formula  space group  theory  remark  result
Y3ScO6  Cm  DFT (PBE)  -  unit cell volume 266.3 Å³; number of formula units Z 2
VFe4C2P  I4/mcm, no. 140  DFT (PBE)  -  unit cell volume (Z = 4) 302.1 Å³
Ag2MgGeO4  I-4, no. 82  r2SCAN meta-GGA  -  unit cell volume (Z = 2) 219.7 Å³
SmLiSe2  I41/amd, no. 141  r2SCAN+rVV10  -  unit cell volume 385.9 Å³; number of atoms in the cell 16
GeO2  I41/amd, no. 141  DFT (PBE)  -  unit cell volume (12 atoms) 130.2 Å³; volume per atom 10.85 Å³
AlBe2MgAgTe5  P1, no. 1  r2SCAN+rVV10  -  unit cell volume (10 atoms) 273.9 Å³
F  P21/c, no. 14  rVV10  doubtful  unit cell volume 56.09 Å³; number of atoms in the cell 4
rock salt NbC  -  HISS  -  unit cell volume (Z = 4) 87.53 Å³
Mn3BaP3  Pmm2, no. 25  r2SCAN meta-GGA  -  unit cell volume 148.0 Å³; number of formula units Z 1
NaLi7O4  Cm  DFT (PBEsol)  -  unit cell volume 214.6 Å³; number of formula units Z 2
D019 SnFe3  -  DFT (PBE)  -  unit cell volume 111.4 Å³; number of formula units Z 2
Ga5NiSr2Si  Cmcm, no. 63  r2SCAN meta-GGA  -  unit cell volume (36 atoms) 730.1 Å³
PdMn2Cs4F12  I41/amd, no. 141  r2SCAN+U  -  unit cell volume (76 atoms) 1408 Å³; volume per atom 18.53 Å³
ThHfCl8  I-4m2, no. 119  PET-OMat-S (machine-learned potential)  -  unit cell volume (20 atoms) 518.0 Å³; volume per atom 25.90 Å³
Mg4Si3GeN8  P1, no. 1  SevenNet-l3i5+D3(BJ) (machine-learned potential)  -  unit cell volume 174.2 Å³; number of formula units Z 1
NiGe  P63/mmc, no. 194  PET-OMat-S (machine-learned potential)  -  unit cell volume (4 atoms) 56.59 Å³